| Crystal | Space group | System | experimental value | Theory | Remark | Result |
|---|---|---|---|---|---|---|
| ScTaCo2Sb2 | Pmn21 | - | - | HSE06+SOC | - | intrinsic a-axis conductivity per unit relaxation time (σa/τ) at T = 600 K 9.5e-05 ×10¹⁸ per Ω m s; intrinsic a-axis conductivity per unit relaxation time (σa/τ) at T = 900 K 0.0088 ×10¹⁸ per Ω m s; undoped electrical conductivity over relaxation time along the b axis at 600 K 2.3e-05 ×10¹⁸ per Ω m s; undoped electrical conductivity over relaxation time along the b axis at 900 K 0.0027 ×10¹⁸ per Ω m s; intrinsic c-axis conductivity per unit relaxation time (σc/τ) at T = 600 K 7.5e-05 ×10¹⁸ per Ω m s; intrinsic c-axis conductivity per unit relaxation time (σc/τ) at T = 900 K 0.0073 ×10¹⁸ per Ω m s |
| Zr3Ni5 | Cmcm | - | - | r²SCAN | - | Drude plasma frequency 2.33 eV; RMS Fermi velocity 2.18 ×10⁵ m/s; ρ0λ product 21.1 ×10⁻¹⁶ Ω m²; lowest plasma frequency ωp 2.15 eV; maximum plasma frequency 2.50 eV; ρλ product along the best axis 18.5 ×10⁻¹⁶ Ω m² |
| rhombohedral intermetallic La6Ru2IrAu | R3, no. 146 | - | - | r²SCAN | - | average interband contribution to Im(ε) in the 800–2500 nm range 34 |
| WMoRh4 | C2/m | - | - | r²SCAN | - | C_abs/V of a small sphere in water (400–700 nm) 6.6 μm²/μm³; C_abs/V of a small sphere in water (700–1350 nm) 2.6 μm²/μm³ |
| orthorhombic magnesium cadmium zinc selenide Mg2CdZn2Se5 | Imm2, no. 44 | - | - | r²SCAN and r²SCAN+rVV10 | - | high-frequency dielectric constant ε∞ 5.43; ionic part of the relative permittivity 2.85; n 2.33; birefringence δ 0.024; reflectivity below the band gap 0.160; electronic dipole polarizability 35.5 Å³ per formula unit |
| triclinic Tl4Ag4S6TeSe | P1, no. 1 | - | - | PBEsol | - | a-axis length 7.263 Å; lattice constant b 7.297 Å; c-axis length 8.420 Å; ρ 6.500 g cm⁻³; mean nearest-neighbour (NN) spacing 2.531 Å; shortest Se–neighbor distance in the first coordination shell 2.625 Å |
| monoclinic Pr3AsS5Cl2 | Cc, no. 9 | - | - | r²SCAN | - | Cl 3p electron count per atom (filled states) 5.5; centre of gravity of the occupied Cl 3p states with respect to the top of the valence band -2.72 eV |
| monoclinic Pt3CaP2F2 | C2/m, no. 12 | - | - | r²SCAN | - | enthalpy of formation -1.84 eV per atom |
| VMn2Zn | P4/mmm | - | - | r²SCAN | - | shear elastic modulus 79.3 GPa; Young's modulus 189 GPa; lateral contraction ratio ν 0.19; ρ 6.68 g cm⁻³; incompressibility K 102 GPa; universal anisotropy index A^U 0.65 |
| Sc3Ga3Al2 | Cmcm | - | - | r²SCAN | - | C_abs/V of a small sphere in water (400–700 nm) 15 μm²/μm³; C_abs/V of a small sphere in water (700–1350 nm) 5.5 μm²/μm³ |
| orthorhombic rhodium oxyhydroxide | Pmn2_1, no. 31 | at 300 K | - | r²SCAN | - | 50% thermal conductivity accumulation frequency 132 1/cm; 90% thermal conductivity accumulation frequency 215 1/cm |
| SiO2 | P3121 | - | density 2.65 g/cm³ (β-quartz (low-temperature form, trigonal), 293 K), cohesive energy 6.41 eV per atom (α-quartz) | r²SCAN+rVV10 | - | ρ 2.71 g cm⁻³; E_hull (compound itself excluded from the hull) -378 meV per atom; E_coh 6.56 eV per atom |
| orthorhombic cesium lithium thorium selenide CsLiThSe3 | Cmcm, no. 63 | - | - | r²SCAN+rVV10 | - | density-of-states mass of conduction electrons 1.3 m_0; NC (300 K) 3.7e+19 per cm³; gap to the next-higher conduction band 0.15 eV; hole effective mass 1.7 m_0; hole density-of-states effective mass 2.6 m_0; effective density of states at the valence band edge at 300 K 1e+20 per cm³ |
| monoclinic Zn(NO3)2·2H2O | P2_1/c, no. 14 | (001) surface, 2 O termination above N, from the bulk band edges | - | HSE06 | - | CBM depth below vacuum 4.32 eV |
| triclinic ZnCN3H6I3 | P1, no. 1 | - | - | r²SCAN+rVV10 | - | average volume of zinc atoms by Bader partitioning 15.5 Å³; average volume of carbon atoms by Bader partitioning 4.6 Å³; average volume of nitrogen atoms by Bader partitioning 18.0 Å³; average volume of hydrogen atoms by Bader partitioning 3.5 Å³; average volume of iodine atoms by Bader partitioning 50.5 Å³ |
| hexagonal bismuth ferrite | P6_3cm, no. 185 | - | - | HSE06 | - | calculated band gap 2.36 eV |
| Sr2TeSe | P4/mmm | - | - | r²SCAN+rVV10 | - | density-of-states mass of conduction electrons 0.58 m_0; NC (300 K) 1.1e+19 per cm³; gap to the next-higher conduction band 0.00 eV; hole effective mass 0.70 m_0; hole density-of-states effective mass 1.2 m_0; effective density of states at the valence band edge at 300 K 3.5e+19 per cm³ |
| Sc2Te3 | C2/m | - | Sc2Te3 (phase not stated): density 5.29 g/cm³ | r²SCAN+rVV10 | - | shear elastic modulus 28.6 GPa; Young's modulus 70.2 GPa; lateral contraction ratio ν 0.23; ρ 5.29 g cm⁻³; incompressibility K 42.6 GPa; universal anisotropy index A^U 0.14 |
| orthorhombic TiBa2Se3S | Immm, no. 71 | - | - | r²SCAN+SOC | The undoped crystal's own electrons and holes change the coefficient by 10 μV/K or more up to 10²⁰ per cm³ at 300 K, up to 10²⁰ at 600 K and up to 10²¹ at 900 K, and the second set's often at heavier doping and lower temperature too. Those values, of which some even have their sign reversed, hang on the gap, and on giving electrons and holes the same relaxation time. r2SCAN usually makes a gap too narrow. HSE06 gives these bands a gap of 0.36 eV | intrinsic c-axis conductivity per unit relaxation time (σc/τ) at T = 300 K 0.36 ×10¹⁸ per Ω m s; intrinsic c-axis conductivity per unit relaxation time (σc/τ) at T = 600 K 1.1 ×10¹⁸ per Ω m s; intrinsic c-axis conductivity per unit relaxation time (σc/τ) at T = 900 K 1.8 ×10¹⁸ per Ω m s |
| rhombohedral ZrPbPI | R3m, no. 160 | - | - | sX-LDA | - | DOS within ~0.2 eV of EF 0.428 states/eV per atom; mean magnitude of the group velocity on the Fermi surface 3.551 10⁵ m/s |
| hexagonal zinc molybdenum nitride ZnMoN2 | P6_3mc, no. 186 | - | - | HSE06 | - | calculated lowest direct bandgap 2.04 eV |
| hexagonal intermetallic TbCo3Ga2 | P6/mmm, no. 191 | - | - | r²SCAN | - | total magnetization excluding 4f moments 0.00 μB per formula unit |
| tetragonal intermetallic Hf3ZrPd12 | P4/mmm, no. 123 | - | - | r²SCAN | - | resistivity × MFP, worst axis 71.8 ×10⁻¹⁶ Ω m² |
| Al5SeS4 | Immm | - | - | PBEsol | - | DOS within ~0.2 eV of EF 0.420 states/eV per atom |